Calculated properties

Calculations on monoclinic MgZn<sub>3</sub>S<sub>2</sub>Te<sub>2</sub> (Cm) with PBEsol yield a cell volume V (16 atoms) of 391.5 Å³. Calculations on tetragonal lithium aluminum hafnium oxide (LiAlHf<sub>2</sub>O<sub>6</sub>) (P4/mmm) with PBE yield a unit cell volume (Z = 1) of 131.5 Å³.